DFT results

trigonal InGeSb in P3
functional: r2SCAN+rVV10
remark: the magnetic order is undecided
total spin moment: 0.0 μB per formula unit

hexagonal titanium bismuth telluride (TiBiTe<sub>2</sub>) in P-6m2
functional: rSCAN
remark: another spin order may be lower
total magnetic moment: 0.79 μB/formula unit